DFT results

Compound; Symmetry; Theory; Remark; Total spin moment [μB/formula unit]
Ra4Sb4Se11; Pnnm; r²SCAN+rVV10; -; 0.00
BaBi2Si3O9(TeO3); P213, #198; r2SCAN; -; 0.00
iron monoaluminide; Pm-3m, #221; r2SCAN; other calculations of this phase find no net moment; 0.78
La2TiS5; Pba2, #32; r2SCAN; -; 0.00